1. orthorhombic Sn2Ca7GeN2 (Cmmm): r2SCAN bulk modulus 53 GPa
2. LaYO3 (P-6m2): r2SCAN bulk modulus 106 GPa